Calculated properties

NaLuTi$_2$O$_6$ [Pmn2$_1$]
functional: DFT-r2SCAN
cell volume per atom: 11 Å³/atom

Er$_2$Ni$_{21}$B$_6$ [Fm$\bar{3}$m]
functional: DFT-r2SCAN
heat of formation: -0.3 eV/atom